Ba4 Ge1 S7 Se1 Sn1 [P1] by PBEsol => unit cell volume (14 atoms) 393.7 Å³, volume per atom 28.12 Å³
CoAg2Ni6Cu6 [Fmm2] by EAM (force field) => unit cell volume (Z = 4) 739.0 Å³